[r²SCAN+rVV10] amorphous B57Si43 at 2.421 g/cm³ (remark: a learned potential made the glass; this method failed its lab check; its conductivities tend to be low): vibrational thermal conductivity at 100 K in the Allen–Feldman model = 0.403 W m⁻¹ K⁻¹, vibrational thermal conductivity at 150 K in the Allen–Feldman model = 0.581 W m⁻¹ K⁻¹, vibrational thermal conductivity at 200 K in the Allen–Feldman model = 0.692 W m⁻¹ K⁻¹, vibrational thermal conductivity at 250 K in the Allen–Feldman model = 0.763 W m⁻¹ K⁻¹, vibrational thermal conductivity at 400 K in the Allen–Feldman model = 0.861 W m⁻¹ K⁻¹, vibrational thermal conductivity at 500 K in the Allen–Feldman model = 0.889 W m⁻¹ K⁻¹
[r²SCAN+rVV10] a-As35Se65 (at.%) (remark: a learned potential made the glass; this method failed its lab check; its conductivities tend to be low): vibrational thermal conductivity at 100 K in the Allen–Feldman model = 0.139 W m⁻¹ K⁻¹, vibrational thermal conductivity at 150 K in the Allen–Feldman model = 0.148 W m⁻¹ K⁻¹, vibrational thermal conductivity at 200 K in the Allen–Feldman model = 0.152 W m⁻¹ K⁻¹, vibrational thermal conductivity at 250 K in the Allen–Feldman model = 0.154 W m⁻¹ K⁻¹, vibrational thermal conductivity at 400 K in the Allen–Feldman model = 0.157 W m⁻¹ K⁻¹, vibrational thermal conductivity at 500 K in the Allen–Feldman model = 0.157 W m⁻¹ K⁻¹
[r²SCAN+rVV10] a-Si5B15C80 (at.%, 2.995 g/cc) (remark: a learned potential made the glass; this method failed its lab check; its conductivities tend to be low): vibrational thermal conductivity at 600 K in the Allen–Feldman model = 2.79 W m⁻¹ K⁻¹
[r²SCAN+rVV10] a-Si40Te8Se52 (at.%) (remark: a learned potential made the glass; this method failed its lab check; its conductivities tend to be low): vibrational thermal conductivity at 600 K in the Allen–Feldman model = 0.175 W m⁻¹ K⁻¹
[r²SCAN+rVV10] a-B55N23H22 (2.413 g/cc) (remark: a learned potential made the glass; this method failed its lab check; its conductivities tend to be low): vibrational thermal conductivity at 600 K in the Allen–Feldman model = 2.28 W m⁻¹ K⁻¹
[r²SCAN+rVV10] a-Ge33.33S66.67 (at.%) (remark: a learned potential made the glass; this method failed its lab check; its conductivities tend to be low): vibrational thermal conductivity at 100 K in the Allen–Feldman model = 0.172 W m⁻¹ K⁻¹, vibrational thermal conductivity at 150 K in the Allen–Feldman model = 0.197 W m⁻¹ K⁻¹, vibrational thermal conductivity at 200 K in the Allen–Feldman model = 0.211 W m⁻¹ K⁻¹, vibrational thermal conductivity at 250 K in the Allen–Feldman model = 0.219 W m⁻¹ K⁻¹, vibrational thermal conductivity at 400 K in the Allen–Feldman model = 0.231 W m⁻¹ K⁻¹, vibrational thermal conductivity at 500 K in the Allen–Feldman model = 0.234 W m⁻¹ K⁻¹
[r²SCAN+rVV10] a-(TiO2)0.675(Al2O3)0.205(Nb2O5)0.119 (remark: a learned potential made the glass; this method failed its lab check; its conductivities tend to be low): vibrational thermal conductivity at 100 K in the Allen–Feldman model = 0.486 W m⁻¹ K⁻¹, vibrational thermal conductivity at 150 K in the Allen–Feldman model = 0.725 W m⁻¹ K⁻¹, vibrational thermal conductivity at 200 K in the Allen–Feldman model = 0.903 W m⁻¹ K⁻¹, vibrational thermal conductivity at 250 K in the Allen–Feldman model = 1.03 W m⁻¹ K⁻¹, vibrational thermal conductivity at 400 K in the Allen–Feldman model = 1.25 W m⁻¹ K⁻¹, vibrational thermal conductivity at 500 K in the Allen–Feldman model = 1.32 W m⁻¹ K⁻¹
[r²SCAN+rVV10] a-Sb32Se68 (at.%) (remark: this method failed its lab check; its conductivities tend to be low): vibrational thermal conductivity at 600 K in the Allen–Feldman model = 0.165 W m⁻¹ K⁻¹
[r²SCAN+rVV10] Ta0.63Ti0.37O2.315 glass (remark: a learned potential made the glass; this method failed its lab check; its conductivities tend to be low): vibrational thermal conductivity at 600 K in the Allen–Feldman model = 0.892 W m⁻¹ K⁻¹
[r²SCAN+rVV10] amorphous Si80Ca20 oxynitride with 44% N (remark: a learned potential made the glass; this method failed its lab check; its conductivities tend to be low): vibrational thermal conductivity at 100 K in the Allen–Feldman model = 0.434 W m⁻¹ K⁻¹, vibrational thermal conductivity at 150 K in the Allen–Feldman model = 0.645 W m⁻¹ K⁻¹, vibrational thermal conductivity at 200 K in the Allen–Feldman model = 0.798 W m⁻¹ K⁻¹, vibrational thermal conductivity at 250 K in the Allen–Feldman model = 0.911 W m⁻¹ K⁻¹, vibrational thermal conductivity at 400 K in the Allen–Feldman model = 1.11 W m⁻¹ K⁻¹, vibrational thermal conductivity at 500 K in the Allen–Feldman model = 1.18 W m⁻¹ K⁻¹
[r²SCAN+rVV10] a-(SnO2)0.889(Ga2O3)0.111 (remark: a learned potential made the glass; this method failed its lab check; its conductivities tend to be low): vibrational thermal conductivity at 600 K in the Allen–Feldman model = 0.981 W m⁻¹ K⁻¹
[r²SCAN+rVV10] a-(HfO2)0.62(SiO2)0.27(ZrO2)0.11 (remark: a learned potential made the glass; this method failed its lab check; its conductivities tend to be low): vibrational thermal conductivity at 100 K in the Allen–Feldman model = 0.353 W m⁻¹ K⁻¹, vibrational thermal conductivity at 150 K in the Allen–Feldman model = 0.483 W m⁻¹ K⁻¹, vibrational thermal conductivity at 200 K in the Allen–Feldman model = 0.580 W m⁻¹ K⁻¹, vibrational thermal conductivity at 250 K in the Allen–Feldman model = 0.652 W m⁻¹ K⁻¹, vibrational thermal conductivity at 400 K in the Allen–Feldman model = 0.773 W m⁻¹ K⁻¹, vibrational thermal conductivity at 500 K in the Allen–Feldman model = 0.813 W m⁻¹ K⁻¹
[r²SCAN+rVV10] a-(In2O3)0.43(Ga2O3)0.133(ZnO)0.266(SiO2)0.172 (remark: a learned potential made the glass; this method failed its lab check; its conductivities tend to be low): vibrational thermal conductivity at 600 K in the Allen–Feldman model = 0.816 W m⁻¹ K⁻¹
[r²SCAN+rVV10] a-Al0.5Si0.5O1.572N0.118 (remark: a learned potential made the glass; this method failed its lab check; its conductivities tend to be low): vibrational thermal conductivity at 100 K in the Allen–Feldman model = 0.484 W m⁻¹ K⁻¹, vibrational thermal conductivity at 150 K in the Allen–Feldman model = 0.719 W m⁻¹ K⁻¹, vibrational thermal conductivity at 200 K in the Allen–Feldman model = 0.891 W m⁻¹ K⁻¹, vibrational thermal conductivity at 250 K in the Allen–Feldman model = 1.02 W m⁻¹ K⁻¹, vibrational thermal conductivity at 400 K in the Allen–Feldman model = 1.24 W m⁻¹ K⁻¹, vibrational thermal conductivity at 500 K in the Allen–Feldman model = 1.31 W m⁻¹ K⁻¹
[r²SCAN+rVV10] a-(Ta2O5)0.508(SiO2)0.387(La2O3)0.105 (remark: a learned potential made the glass; this method failed its lab check; its conductivities tend to be low): vibrational thermal conductivity at 600 K in the Allen–Feldman model = 0.753 W m⁻¹ K⁻¹
[r²SCAN+rVV10] a-(SiO2)0.75(La2O3)0.163(Al2O3)0.088 (remark: a learned potential made the glass; this method failed its lab check; its conductivities tend to be low): vibrational thermal conductivity at 100 K in the Allen–Feldman model = 0.374 W m⁻¹ K⁻¹, vibrational thermal conductivity at 150 K in the Allen–Feldman model = 0.505 W m⁻¹ K⁻¹, vibrational thermal conductivity at 200 K in the Allen–Feldman model = 0.597 W m⁻¹ K⁻¹, vibrational thermal conductivity at 250 K in the Allen–Feldman model = 0.664 W m⁻¹ K⁻¹, vibrational thermal conductivity at 400 K in the Allen–Feldman model = 0.783 W m⁻¹ K⁻¹, vibrational thermal conductivity at 500 K in the Allen–Feldman model = 0.825 W m⁻¹ K⁻¹
[r²SCAN+rVV10] amorphous Si75La25 oxynitride with 67% N (remark: a learned potential made the glass; this method failed its lab check; its conductivities tend to be low): vibrational thermal conductivity at 600 K in the Allen–Feldman model = 1.03 W m⁻¹ K⁻¹
[r²SCAN+rVV10] a-Ge45Te50Se5 (at.%) (remark: a learned potential made the glass; this method failed its lab check; its conductivities tend to be low): vibrational thermal conductivity at 100 K in the Allen–Feldman model = 0.161 W m⁻¹ K⁻¹, vibrational thermal conductivity at 150 K in the Allen–Feldman model = 0.169 W m⁻¹ K⁻¹, vibrational thermal conductivity at 200 K in the Allen–Feldman model = 0.172 W m⁻¹ K⁻¹, vibrational thermal conductivity at 250 K in the Allen–Feldman model = 0.173 W m⁻¹ K⁻¹, vibrational thermal conductivity at 400 K in the Allen–Feldman model = 0.175 W m⁻¹ K⁻¹, vibrational thermal conductivity at 500 K in the Allen–Feldman model = 0.175 W m⁻¹ K⁻¹
[r²SCAN+rVV10] a-Si11B30C35N24 (at.%, 2.765 g/cc) (remark: a learned potential made the glass; this method failed its lab check; its conductivities tend to be low): vibrational thermal conductivity at 600 K in the Allen–Feldman model = 2.21 W m⁻¹ K⁻¹
[r²SCAN+rVV10] a-Ge8As39Te53 (at.%) (remark: a learned potential made the glass; this method failed its lab check; its conductivities tend to be low): vibrational thermal conductivity at 100 K in the Allen–Feldman model = 0.125 W m⁻¹ K⁻¹, vibrational thermal conductivity at 150 K in the Allen–Feldman model = 0.130 W m⁻¹ K⁻¹, vibrational thermal conductivity at 200 K in the Allen–Feldman model = 0.132 W m⁻¹ K⁻¹, vibrational thermal conductivity at 250 K in the Allen–Feldman model = 0.133 W m⁻¹ K⁻¹, vibrational thermal conductivity at 400 K in the Allen–Feldman model = 0.134 W m⁻¹ K⁻¹, vibrational thermal conductivity at 500 K in the Allen–Feldman model = 0.134 W m⁻¹ K⁻¹
[r²SCAN+rVV10] amorphous Sb30Ge7Se56S7 (remark: a learned potential made the glass; this method failed its lab check; its conductivities tend to be low): vibrational thermal conductivity at 600 K in the Allen–Feldman model = 0.163 W m⁻¹ K⁻¹
[r²SCAN+rVV10] a-(SiO2)0.828(K2O)0.075(MgO)0.097 (remark: a learned potential made the glass; the cells have voids; this method failed its lab check; its conductivities tend to be low): vibrational thermal conductivity at 100 K in the Allen–Feldman model = 0.418 W m⁻¹ K⁻¹, vibrational thermal conductivity at 150 K in the Allen–Feldman model = 0.573 W m⁻¹ K⁻¹, vibrational thermal conductivity at 200 K in the Allen–Feldman model = 0.681 W m⁻¹ K⁻¹, vibrational thermal conductivity at 250 K in the Allen–Feldman model = 0.758 W m⁻¹ K⁻¹, vibrational thermal conductivity at 400 K in the Allen–Feldman model = 0.896 W m⁻¹ K⁻¹, vibrational thermal conductivity at 500 K in the Allen–Feldman model = 0.946 W m⁻¹ K⁻¹
[r²SCAN+rVV10] a-Si44C56 (at.%, 2.537 g/cc) (remark: a learned potential made the glass; the glass is under strong stress; this method failed its lab check; its conductivities tend to be low): vibrational thermal conductivity at 100 K in the Allen–Feldman model = 0.505 W m⁻¹ K⁻¹, vibrational thermal conductivity at 150 K in the Allen–Feldman model = 0.789 W m⁻¹ K⁻¹, vibrational thermal conductivity at 200 K in the Allen–Feldman model = 0.987 W m⁻¹ K⁻¹, vibrational thermal conductivity at 250 K in the Allen–Feldman model = 1.12 W m⁻¹ K⁻¹, vibrational thermal conductivity at 400 K in the Allen–Feldman model = 1.32 W m⁻¹ K⁻¹, vibrational thermal conductivity at 500 K in the Allen–Feldman model = 1.38 W m⁻¹ K⁻¹
[r²SCAN+rVV10] a-(Al2O3)0.6(HfO2)0.16(ZrO2)0.16(SiO2)0.08 (remark: a learned potential made the glass; this method failed its lab check; its conductivities tend to be low): vibrational thermal conductivity at 600 K in the Allen–Feldman model = 1.40 W m⁻¹ K⁻¹